Calculated properties

crystal & space group & theory & result \\
\hline
YSc$_{3}$O$_{6}$ & #148 & HSE06+BSE & E$_{B}$ of the lowest-lying direct exciton 0.706 eV; optical gap (lowest bright exciton) 5.227 eV; refractive index at 589 nm including excitonic effects 2.099 \\
CdHgSTe & R3m & DFT-PBEsol & lowest optical phonon frequency at Γ (imaginary shown as negative) 17.03 cm-1 \\